DFT results

1. orthorhombic Li6NBr3 [Ibca]: r2SCAN electron effective mass m* 0.41 mₑ